Computed values

formula; symmetry; theory; result
PbIrCl6; P-1; r2SCAN+rVV10; "electric field gradient V_zz at Pb 4.69 ×10²¹ V/m²; asymmetry parameter η of the Pb EFG tensor 0.98"
Ag7TaS6; Pc; r2SCAN; "electric field gradient V_zz at Ta -10.1 ×10²¹ V/m²; asymmetry parameter η of the Ta EFG tensor 0.61; abs(C_Q) for Ta 774 MHz; Ta NQR frequency ν_NQR (highest line) 159 MHz"
orthorhombic C2H5O5P; P2_12_12_1; r2SCAN+rVV10; "electric field gradient V_zz at P -2.73 ×10²¹ V/m²; asymmetry parameter η of the P EFG tensor 0.77"
monoclinic TlYGeTe3; P2_1/m; r2SCAN+rVV10; "electric field gradient V_zz at Tl 7.68 ×10²¹ V/m²; asymmetry parameter η of the Tl EFG tensor 0.62; electric field gradient V_zz at Y -1.26 ×10²¹ V/m²; asymmetry parameter η of the Y EFG tensor 0.40; electric field gradient V_zz at Ge -4.72 ×10²¹ V/m²; asymmetry parameter η of the Ge EFG tensor 0.54"
orthorhombic ScTi2Pt2In3; Amm2; r2SCAN; "electric field gradient V_zz at Sc 3.85 ×10²¹ V/m²; asymmetry parameter η of the Sc EFG tensor 0.57; abs(C_Q) for Sc 20.5 MHz; Sc NQR frequency ν_NQR (highest line) 4.24 MHz; electric field gradient V_zz at Ti 3.05 ×10²¹ V/m²; asymmetry parameter η of the Ti EFG tensor 0.32"
orthorhombic Li2AgBrCl2; Cmc2_1; r2SCAN; "electric field gradient V_zz at Li 0.033 ×10²¹ V/m²; asymmetry parameter η of the Li EFG tensor 0.05; abs(C_Q) for Li 0.032 MHz; Li NQR frequency ν_NQR (highest line) 0.016 MHz; electric field gradient V_zz at Ag 2.00 ×10²¹ V/m²; asymmetry parameter η of the Ag EFG tensor 0.67"
hexagonal La3Rh9Sn3Si2; P-62m; r2SCAN; "electric field gradient V_zz at Si -1.68 ×10²¹ V/m²; asymmetry parameter η of the Si EFG tensor 0.00"
monoclinic Ba5Cd2Sb4O2; C2/m; r2SCAN+rVV10; "electric field gradient V_zz at Cd -3.65 ×10²¹ V/m²; asymmetry parameter η of the Cd EFG tensor 0.15; electric field gradient V_zz at O 1.77 ×10²¹ V/m²; asymmetry parameter η of the O EFG tensor 0.14; abs(C_Q) for O 1.09 MHz; O NQR frequency ν_NQR (highest line) 0.327 MHz"
hexagonal Sc4AuC2S; P-6m2; r2SCAN; "electric field gradient V_zz at C 0.56 ×10²¹ V/m²; asymmetry parameter η of the C EFG tensor 0.00; electric field gradient V_zz at S 2.21 ×10²¹ V/m²; asymmetry parameter η of the S EFG tensor 0.00; abs(C_Q) for S 3.70 MHz; S NQR frequency ν_NQR (highest line) 1.85 MHz"
TaSe3; Pmmn; r2SCAN+rVV10; "electric field gradient V_zz at Ta 5.98 ×10²¹ V/m²; asymmetry parameter η of the Ta EFG tensor 0.60; abs(C_Q) for Ta 458 MHz; Ta NQR frequency ν_NQR (highest line) 94.5 MHz"
CeY2N3; P-3m1; r2SCAN; "electric field gradient V_zz at Y 0.35 ×10²¹ V/m²; asymmetry parameter η of the Y EFG tensor 0.00"
rhombohedral Ba2Au6SnSi; R-3m; r2SCAN; "electric field gradient V_zz at Si 1.66 ×10²¹ V/m²; asymmetry parameter η of the Si EFG tensor 0.00"
tetragonal BaPd2Bi2; I4/mmm; r2SCAN+rVV10; "electric field gradient V_zz at Ba -3.03 ×10²¹ V/m²; asymmetry parameter η of the Ba EFG tensor 0.00; abs(C_Q) for Ba 17.3 MHz; Ba NQR frequency ν_NQR (highest line) 8.65 MHz; electric field gradient V_zz at Pd 0.87 ×10²¹ V/m²; asymmetry parameter η of the Pd EFG tensor 0.00"
Ca2Ni2O5; Pbam; r2SCAN+U; "electric field gradient V_zz at Ca 2.56 ×10²¹ V/m²; asymmetry parameter η of the Ca EFG tensor 0.01; abs(C_Q) for Ca 2.52 MHz; Ca NQR frequency ν_NQR (highest line) 0.540 MHz; electric field gradient V_zz at Ni 2.57 ×10²¹ V/m²; asymmetry parameter η of the Ni EFG tensor 0.05"
monoclinic Au2TeS; Cm; r2SCAN+rVV10; "electric field gradient V_zz at Te -30.1 ×10²¹ V/m²; asymmetry parameter η of the Te EFG tensor 0.02; electric field gradient V_zz at S -4.32 ×10²¹ V/m²; asymmetry parameter η of the S EFG tensor 0.12; abs(C_Q) for S 7.25 MHz; S NQR frequency ν_NQR (highest line) 3.63 MHz"
hexagonal CaAg3; P6_3/mmc; r2SCAN; "electric field gradient V_zz at Ca -0.28 ×10²¹ V/m²; asymmetry parameter η of the Ca EFG tensor 0.00; abs(C_Q) for Ca 0.273 MHz; Ca NQR frequency ν_NQR (highest line) 0.058 MHz; electric field gradient V_zz at Ag 3.08 ×10²¹ V/m²; asymmetry parameter η of the Ag EFG tensor 0.40"
tetragonal Ni2RuPd; P4/mmm; r2SCAN; "electric field gradient V_zz at Ni 0.59 ×10²¹ V/m²; asymmetry parameter η of the Ni EFG tensor 0.00; abs(C_Q) for Ni 2.31 MHz; Ni NQR frequency ν_NQR (highest line) 1.15 MHz; electric field gradient V_zz at Ru -0.40 ×10²¹ V/m²; asymmetry parameter η of the Ru EFG tensor 0.00"
orthorhombic ScCoGa2; Cmcm; r2SCAN; "electric field gradient V_zz at Sc -3.14 ×10²¹ V/m²; asymmetry parameter η of the Sc EFG tensor 0.55; abs(C_Q) for Sc 16.7 MHz; Sc NQR frequency ν_NQR (highest line) 3.47 MHz; electric field gradient V_zz at Co 1.83 ×10²¹ V/m²; asymmetry parameter η of the Co EFG tensor 0.91"
tetragonal W2RhB2; P4/mbm; r2SCAN; "electric field gradient V_zz at W 16.9 ×10²¹ V/m²; asymmetry parameter η of the W EFG tensor 0.26; electric field gradient V_zz at Rh -2.89 ×10²¹ V/m²; asymmetry parameter η of the Rh EFG tensor 0.00; electric field gradient V_zz at B 0.06 ×10²¹ V/m²; asymmetry parameter η of the B EFG tensor 0.96"
Y6FeSe2; P-62m; r2SCAN; "electric field gradient V_zz at Fe -1.21 ×10²¹ V/m²; asymmetry parameter η of the Fe EFG tensor 0.00; electric field gradient V_zz at Se -3.56 ×10²¹ V/m²; asymmetry parameter η of the Se EFG tensor 0.00"
rhombohedral ZrPt4Al3; R-3m; r2SCAN; "electric field gradient V_zz at Zr -2.88 ×10²¹ V/m²; asymmetry parameter η of the Zr EFG tensor 0.00; abs(C_Q) for Zr 12.3 MHz; Zr NQR frequency ν_NQR (highest line) 3.68 MHz"
tetragonal Cu[B(OH)4]Cl; P4/n; r2SCAN+U; "electric field gradient V_zz at Cu -18.2 ×10²¹ V/m²; asymmetry parameter η of the Cu EFG tensor 0.00; abs(C_Q) for Cu 96.6 MHz; Cu NQR frequency ν_NQR (highest line) 48.3 MHz; electric field gradient V_zz at H 3.73 ×10²¹ V/m²; asymmetry parameter η of the H EFG tensor 0.12"
KPtNpS3; Cmcm; r2SCAN; "electric field gradient V_zz at K 0.78 ×10²¹ V/m²; asymmetry parameter η of the K EFG tensor 0.21; abs(C_Q) for K 1.14 MHz; K NQR frequency ν_NQR (highest line) 0.574 MHz"
hexagonal Mg15Si; P-6m2; r2SCAN; "electric field gradient V_zz at Si 0.53 ×10²¹ V/m²; asymmetry parameter η of the Si EFG tensor 0.00"
cubic Sr2ZnRhO6; Fm-3m; r2SCAN; "electric field gradient V_zz at Sr 0.21 ×10²¹ V/m²; asymmetry parameter η of the Sr EFG tensor 0.00; abs(C_Q) for Sr 1.53 MHz; Sr NQR frequency ν_NQR (highest line) 0.254 MHz; electric field gradient V_zz at Zn -0.098 ×10²¹ V/m²; asymmetry parameter η of the Zn EFG tensor 0.00"
Na2Mn2OSe2; I4/mmm; r2SCAN; "electric field gradient V_zz at Na -0.31 ×10²¹ V/m²; asymmetry parameter η of the Na EFG tensor 0.00; abs(C_Q) for Na 0.782 MHz; Na NQR frequency ν_NQR (highest line) 0.391 MHz; electric field gradient V_zz at Mn -7.14 ×10²¹ V/m²; asymmetry parameter η of the Mn EFG tensor 0.06"
monoclinic K3SrPu2O9; Cm; r2SCAN+U; "electric field gradient V_zz at Sr -2.79 ×10²¹ V/m²; asymmetry parameter η of the Sr EFG tensor 0.00; abs(C_Q) for Sr 20.6 MHz; Sr NQR frequency ν_NQR (highest line) 3.43 MHz"
rhombohedral Sr2RuIrO6; R-3; r2SCAN; "electric field gradient V_zz at O 12.0 ×10²¹ V/m²; asymmetry parameter η of the O EFG tensor 0.02; abs(C_Q) for O 7.43 MHz; O NQR frequency ν_NQR (highest line) 2.23 MHz"
rhombohedral Ca2Au15Sn2; R-3m; r2SCAN; "electric field gradient V_zz at Ca 1.95 ×10²¹ V/m²; asymmetry parameter η of the Ca EFG tensor 0.00; abs(C_Q) for Ca 1.93 MHz; Ca NQR frequency ν_NQR (highest line) 0.413 MHz; electric field gradient V_zz at Sn -16.3 ×10²¹ V/m²; asymmetry parameter η of the Sn EFG tensor 0.00"
rhombohedral Na2LiAlH6; R-3; r2SCAN; "electric field gradient V_zz at Na 0.30 ×10²¹ V/m²; asymmetry parameter η of the Na EFG tensor 0.00; abs(C_Q) for Na 0.744 MHz; Na NQR frequency ν_NQR (highest line) 0.372 MHz; electric field gradient V_zz at Li 0.01 ×10²¹ V/m²; asymmetry parameter η of the Li EFG tensor 0.00"
CaRhAl; Pbcm; r2SCAN; "electric field gradient V_zz at Ca -3.20 ×10²¹ V/m²; asymmetry parameter η of the Ca EFG tensor 0.58; abs(C_Q) for Ca 3.16 MHz; Ca NQR frequency ν_NQR (highest line) 0.653 MHz; electric field gradient V_zz at Rh 5.81 ×10²¹ V/m²; asymmetry parameter η of the Rh EFG tensor 0.81"
Y8CTe4S3; R-3m; r2SCAN; "electric field gradient V_zz at C -0.02 ×10²¹ V/m²; electric field gradient V_zz at S -1.14 ×10²¹ V/m²; asymmetry parameter η of the S EFG tensor 0.59; abs(C_Q) for S 1.91 MHz; S NQR frequency ν_NQR (highest line) 1.01 MHz"